Calculated properties

Q: What does r2SCAN+rVV10 shifted to the HSE06 gap give for RbNaZrCl6 [P-31c]?
A: The static refractive index n(0) is 1.68, the electronic part of the relative permittivity (εel) is 2.81, the refractive index n (λ = 589 nm) is 1.71, the long-wavelength birefringence is 0.000, the birefringence Δn at 589 nm is 0.001 and the Abbe number is 29.

Q: What does r2SCAN+U shifted to the HSE06 gap give for CaNiAs2O7 [P21/c]?
A: The static refractive index n(0) is 1.77, the electronic part of the relative permittivity (εel) is 3.12, the refractive index n (λ = 589 nm) is 1.79, the long-wavelength birefringence is 0.035, the birefringence Δn at 589 nm is 0.037 and the Abbe number is 45.

Task: estimate the r2SCAN shifted to the HSE06 gap result for Na5YMo4O16 [I41/a].
Answer: static refractive index n(0) 1.90, electronic part of the relative permittivity (εel) 3.61, refractive index n (λ = 589 nm) 1.94, long-wavelength birefringence 0.003, birefringence Δn at 589 nm 0.004 and Abbe number 30

Task: estimate the r2SCAN+rVV10 shifted to the HSE06 gap result for NaSrBr2Cl [Cmcm].
Answer: static refractive index n(0) 1.76, electronic part of the relative permittivity (εel) 3.10, refractive index n (λ = 589 nm) 1.79, long-wavelength birefringence 0.026, birefringence Δn at 589 nm 0.028 and Abbe number 38

Task: estimate the r2SCAN shifted to the HSE06 gap result for RbK2OsO4 [I-4m2].
Answer: static refractive index n(0) 1.90, electronic part of the relative permittivity (εel) 3.62, refractive index n (λ = 589 nm) 1.97, long-wavelength birefringence 0.335, birefringence Δn at 589 nm 0.400 and photon energy at which the direct absorption coefficient reaches 1 μm⁻¹ 2.79 eV

Task: estimate the r2SCAN+rVV10 shifted to the HSE06 gap result for ordered InSe0.75S0.25 [Pmn21].
Answer: static refractive index n(0) 2.67, electronic part of the relative permittivity (εel) 7.12, refractive index n (λ = 589 nm) 3.25, long-wavelength birefringence 0.128, birefringence Δn at 589 nm 0.612 and photon energy at which the direct absorption coefficient reaches 1 μm⁻¹ 1.94 eV

Task: estimate the r2SCAN shifted to the HSE06 gap + spin-orbit coupling result for Bi2AlSe2BrCl4 [P-1].
Answer: static refractive index n(0) 2.58, electronic part of the relative permittivity (εel) 6.66, refractive index n (λ = 589 nm) 3.07, long-wavelength birefringence 0.379, birefringence Δn at 589 nm 0.920 and photon energy at which the direct absorption coefficient reaches 1 μm⁻¹ 1.66 eV

Task: estimate the r2SCAN+rVV10 shifted to the HSE06 gap result for LiAg2Br2Cl [Cmc21].
Answer: static refractive index n(0) 1.85, electronic part of the relative permittivity (εel) 3.42, refractive index n (λ = 589 nm) 1.90, long-wavelength birefringence 0.011, birefringence Δn at 589 nm 0.014 and Abbe number 24

Q: What does r2SCAN+U shifted to the HSE06 gap give for Sr2ZnNi2(PO4)4 [P1]?
A: The static refractive index n(0) is 2.07, the electronic part of the relative permittivity (εel) is 4.30, the refractive index n (λ = 589 nm) is 1.63, the long-wavelength birefringence is 0.380, the birefringence Δn at 589 nm is 0.395 and the photon energy at which the direct absorption coefficient reaches 1 μm⁻¹ is 1.45 eV.

Task: estimate the r2SCAN+rVV10 shifted to the HSE06 gap result for Fr2LiH3 [Cmcm].
Answer: static refractive index n(0) 1.80, electronic part of the relative permittivity (εel) 3.25, refractive index n (λ = 589 nm) 1.87, long-wavelength birefringence 0.002, birefringence Δn at 589 nm 0.002 and Abbe number 17

Q: What does r2SCAN+U shifted to the HSE06 gap give for sodium cobalt iron fluoride (NaCoFeF6) [P-31c]?
A: The static refractive index n(0) is 1.50, the electronic part of the relative permittivity (εel) is 2.24, the refractive index n (λ = 589 nm) is 1.52, the long-wavelength birefringence is 0.049, the birefringence Δn at 589 nm is 0.055 and the Abbe number is 33.

Q: What does r2SCAN+rVV10 shifted to the HSE06 gap give for Na2BiAsSe4 [P2/m]?
A: The static refractive index n(0) is 3.40, the electronic part of the relative permittivity (εel) is 11.6, the refractive index n (λ = 589 nm) is 4.41, the long-wavelength birefringence is 0.436, the birefringence Δn at 589 nm is 1.347 and the photon energy at which the direct absorption coefficient reaches 1 μm⁻¹ is 1.80 eV.

Task: estimate the r2SCAN shifted to the HSE06 gap result for Na3AlCr2S6 [C2/m].
Answer: static refractive index n(0) 2.45, electronic part of the relative permittivity (εel) 6.02, refractive index n (λ = 589 nm) 2.65, long-wavelength birefringence 0.216, birefringence Δn at 589 nm 0.305 and Abbe number 7.9

Q: What does r2SCAN+rVV10 shifted to the HSE06 gap give for barium cerium titanium sulfide (Ba3CeTiS6) [R-3c]?
A: The static refractive index n(0) is 2.32, the electronic part of the relative permittivity (εel) is 5.37, the refractive index n (λ = 589 nm) is 2.79, the long-wavelength birefringence is 0.195, the birefringence Δn at 589 nm is 0.269 and the photon energy at which the direct absorption coefficient reaches 1 μm⁻¹ is 2.09 eV.

Task: estimate the r2SCAN+rVV10 shifted to the HSE06 gap result for C6H15SSb [P31c].
Answer: static refractive index n(0) 1.74, electronic part of the relative permittivity (εel) 3.03, refractive index n (λ = 589 nm) 1.77, long-wavelength birefringence 0.066, birefringence Δn at 589 nm 0.074 and Abbe number 33

Task: estimate the r2SCAN shifted to the HSE06 gap result for barium silver fluoride (Ba2Ag2F7) [C2/m].
Answer: static refractive index n(0) 2.38, electronic part of the relative permittivity (εel) 5.67, refractive index n (λ = 589 nm) 1.39, long-wavelength birefringence 1.700, birefringence Δn at 589 nm 0.467 and photon energy at which the direct absorption coefficient reaches 1 μm⁻¹ 0.85 eV

Task: estimate the r2SCAN+rVV10 shifted to the HSE06 gap result for C8H2O4F4·2H2O [P21/c].
Answer: static refractive index n(0) 1.68, electronic part of the relative permittivity (εel) 2.83, refractive index n (λ = 589 nm) 1.73, long-wavelength birefringence 0.274, birefringence Δn at 589 nm 0.313 and Abbe number 21

Task: estimate the r2SCAN+rVV10 shifted to the HSE06 gap result for Ca3SbP [C2/m].
Answer: static refractive index n(0) 2.89, electronic part of the relative permittivity (εel) 8.36, refractive index n (λ = 589 nm) 3.64, long-wavelength birefringence 0.046, birefringence Δn at 589 nm 0.245 and photon energy at which the direct absorption coefficient reaches 1 μm⁻¹ 2.11 eV

Task: estimate the r2SCAN+rVV10 shifted to the HSE06 gap result for C18H16Cl2N2O10 [P-1].
Answer: static refractive index n(0) 1.75, electronic part of the relative permittivity (εel) 3.07, refractive index n (λ = 589 nm) 1.80, long-wavelength birefringence 0.372, birefringence Δn at 589 nm 0.419 and Abbe number 19

Task: estimate the r2SCAN shifted to the HSE06 gap result for potassium tetrafluoroberyllate [Pnma].
Answer: static refractive index n(0) 1.39, electronic part of the relative permittivity (εel) 1.92, refractive index n (λ = 589 nm) 1.39, long-wavelength birefringence 0.005, birefringence Δn at 589 nm 0.005 and Abbe number 130

Task: estimate the r2SCAN+rVV10 shifted to the HSE06 gap result for C3H10I3NO3Pb [C2].
Answer: static refractive index n(0) 2.04, electronic part of the relative permittivity (εel) 4.18, refractive index n (λ = 589 nm) 2.19, long-wavelength birefringence 0.145, birefringence Δn at 589 nm 0.300 and Abbe number 6.9

Q: What does r2SCAN+U shifted to the HSE06 gap give for NiHfTeO6 [P-31c]?
A: The static refractive index n(0) is 1.99, the electronic part of the relative permittivity (εel) is 3.97, the refractive index n (λ = 589 nm) is 2.03, the long-wavelength birefringence is 0.118, the birefringence Δn at 589 nm is 0.124 and the Abbe number is 37.

Task: estimate the r2SCAN+rVV10 shifted to the HSE06 gap result for potassium strontium magnesium bromide (K2SrMgBr6) [P21/c].
Answer: static refractive index n(0) 1.74, electronic part of the relative permittivity (εel) 3.02, refractive index n (λ = 589 nm) 1.77, long-wavelength birefringence 0.004, birefringence Δn at 589 nm 0.004 and Abbe number 36

Task: estimate the r2SCAN+rVV10 shifted to the HSE06 gap result for Sr4BiPI2 [P2/m].
Answer: static refractive index n(0) 2.44, electronic part of the relative permittivity (εel) 5.93, refractive index n (λ = 589 nm) 2.85, long-wavelength birefringence 0.040, birefringence Δn at 589 nm 0.280 and photon energy at which the direct absorption coefficient reaches 1 μm⁻¹ 1.70 eV